r²SCAN+SOC predicts that the (010) surface of LaAuZn2Si (Imm2) (12.7 Å film) has a WF of 3.73 eV.
r2SCAN gives the AlB2-type NbB₂(101̄1) surface (terminated by B over Nb) a WF of 4.36 eV. Measurements on NbB2 (P6/mmm) find a work function of 3.65 eV (probably effective work function, thermionic emission).
r2SCAN gives the HoPt₂(110) surface (Fd3̄m, cubic) (terminated by HoPt over Pt) a WF of 3.38 eV.
r2SCAN gives the CrV₃Se₆(302̄) surface (P1̄, triclinic) (terminated by CrV₃Se₆ over CrV₃Se₆) a WF of 5.26 eV.
HSE06 gives a (100) film of La2AgSn2 (about 8 Å thick (on the ordered crystal's own axes)) a WF of 2.88 eV.
r2SCAN predicts that the Hf₂Ru₃Sb₂(101̄1) surface (R3m, rhombohedral) (terminated by Hf over Ru, Sb, Ru, Hf and Ru) has a WF of 3.30 eV.
r2SCAN predicts that the ThNi₂RuBe₂(221) surface (Cmmm, orthorhombic) (no spin) has a WF of 3.88 eV.
r2SCAN gives the (100) surface of SrCaPd2Sn4 (Amm2) (ending in half a plane of Sn over CaPd) a WF of 3.92 eV.